GGA-PBEsol gives Pb2Zn6Se4Te3S in Fmm2, orthorhombic a unit cell volume of 1744 Å³, a number of formula units Z of 4 and a volume per atom of 27.25 Å³.